Simulation summary

DFT-r2SCAN predicts that LaNi₂Zn₉ (space group No. 141) has a Vzz(La) of -1.08 ×10²¹ V/m², an electric field gradient asymmetry η at the lanthanum nucleus of 0.00, an absolute value of the nuclear quadrupole coupling constant of lanthanum of 5.36 MHz, a position of the highest-frequency peak in the lanthanum NQR spectrum of 1.15 MHz, a Vzz(Ni) of 2.32 ×10²¹ V/m² and an electric field gradient asymmetry η at the nickel nucleus of 0.01.
r2SCAN+rVV10 predicts that Ba₇SbSe₅ (space group No. 63) has a Vzz(Sb) of -12.8 ×10²¹ V/m², an electric field gradient asymmetry η at the antimony nucleus of 0.62, an absolute value of the nuclear quadrupole coupling constant of antimony of 167 MHz and a position of the highest-frequency peak in the antimony NQR spectrum of 47.2 MHz.